First-principles data

## Ir3In2Sn2 (C2/m)
r2SCAN results
volume of the unit cell (Z = 2): 281.0 Å³